{"compound": "orthorhombic Sr2CuN", "space_group": "#63", "method": "DFT (r2SCAN)", "Im ε_inter at ħω = 0.5 eV": 2.2, "Im ε_inter at ħω = 0.75 eV": 2.1, "Im ε_inter at ħω = 1 eV": 10, "Im ε_inter at ħω = 1.25 eV": 17, "Im ε_inter at ħω = 1.5 eV": 14, "Im ε_inter at ħω = 2 eV": 11}
{"compound": "Ag2Zn9Ga", "space_group": "P4/mmm", "method": "DFT (r2SCAN)", "Im ε_inter at ħω = 3 eV": 8.1, "Im ε_inter at ħω = 5 eV": 2.0}
{"compound": "tetragonal La2Pt3CuP4", "space_group": "#115", "method": "DFT (r2SCAN)", "Im ε_inter at ħω = 0.5 eV": 53, "Im ε_inter at ħω = 0.75 eV": 36, "Im ε_inter at ħω = 1 eV": 31, "Im ε_inter at ħω = 1.25 eV": 19, "Im ε_inter at ħω = 1.5 eV": 16, "Im ε_inter at ħω = 2 eV": 12}
{"compound": "AgCuSn2S4", "space_group": "Fmm2", "method": "DFT (r2SCAN)", "Im ε_inter at ħω = 3 eV": 3.4, "Im ε_inter at ħω = 5 eV": 8.7}
{"compound": "monoclinic Hf4Ni2SbAs", "space_group": "#6", "method": "DFT (r2SCAN)", "Im ε_inter at ħω = 0.5 eV": 54, "Im ε_inter at ħω = 0.75 eV": 48, "Im ε_inter at ħω = 1 eV": 31, "Im ε_inter at ħω = 1.25 eV": 21, "Im ε_inter at ħω = 1.5 eV": 16, "Im ε_inter at ħω = 2 eV": 14}
{"compound": "monoclinic CaZnBi", "space_group": "#12", "method": "r2SCAN+rVV10", "Im ε_inter at ħω = 3 eV": 22, "Im ε_inter at ħω = 5 eV": 5.6}
{"compound": "orthorhombic YNi2Ga5", "space_group": "#71", "method": "DFT (r2SCAN)", "Im ε_inter at ħω = 0.5 eV": 30, "Im ε_inter at ħω = 0.75 eV": 34, "Im ε_inter at ħω = 1 eV": 31, "Im ε_inter at ħω = 1.25 eV": 23, "Im ε_inter at ħω = 1.5 eV": 22, "Im ε_inter at ħω = 2 eV": 26}
{"compound": "orthorhombic W2Rh3B5", "space_group": "#44", "method": "DFT (r2SCAN)", "Im ε_inter at ħω = 3 eV": 16, "Im ε_inter at ħω = 5 eV": 10}
{"compound": "monoclinic Sr3Mg2Sn4", "space_group": "#12", "method": "DFT (r2SCAN)", "Im ε_inter at ħω = 0.5 eV": 6.7, "Im ε_inter at ħω = 0.75 eV": 7.0, "Im ε_inter at ħω = 1 eV": 9.3, "Im ε_inter at ħω = 1.25 eV": 10, "Im ε_inter at ħω = 1.5 eV": 14, "Im ε_inter at ħω = 2 eV": 22}
{"compound": "monoclinic AuBi3", "space_group": "#11", "method": "r2SCAN+rVV10", "Im ε_inter at ħω = 3 eV": 13, "Im ε_inter at ħω = 5 eV": 3.6}
{"compound": "tetragonal Ta5NbSn2", "space_group": "#115", "method": "DFT (r2SCAN)", "Im ε_inter at ħω = 0.5 eV": 60, "Im ε_inter at ħω = 0.75 eV": 43, "Im ε_inter at ħω = 1 eV": 25, "Im ε_inter at ħω = 1.25 eV": 26, "Im ε_inter at ħω = 1.5 eV": 30, "Im ε_inter at ħω = 2 eV": 26}
{"compound": "tetragonal La2Au4AlGe3", "space_group": "#115", "method": "DFT (r2SCAN)", "Im ε_inter at ħω = 3 eV": 13, "Im ε_inter at ħω = 5 eV": 7.7}
{"compound": "IrCuSn2", "space_group": "P-3m1", "method": "DFT (r2SCAN)", "Im ε_inter at ħω = 0.5 eV": 22, "Im ε_inter at ħω = 0.75 eV": 20, "Im ε_inter at ħω = 1 eV": 22, "Im ε_inter at ħω = 1.25 eV": 26, "Im ε_inter at ħω = 1.5 eV": 24, "Im ε_inter at ħω = 2 eV": 19}
{"compound": "cubic Y3Ru3InGa8", "space_group": "#221", "method": "DFT (r2SCAN)", "Im ε_inter at ħω = 3 eV": 13, "Im ε_inter at ħω = 5 eV": 11}
{"compound": "monoclinic AgAu4Sn", "space_group": "#12", "method": "DFT (r2SCAN)", "Im ε_inter at ħω = 3 eV": 6.8, "Im ε_inter at ħω = 5 eV": 5.1}
{"compound": "CaMg2Au4", "space_group": "I4/mmm", "method": "DFT (r2SCAN)", "Im ε_inter at ħω = 0.5 eV": 22, "Im ε_inter at ħω = 0.75 eV": 26, "Im ε_inter at ħω = 1 eV": 29, "Im ε_inter at ħω = 1.25 eV": 34, "Im ε_inter at ħω = 1.5 eV": 28, "Im ε_inter at ħω = 2 eV": 22}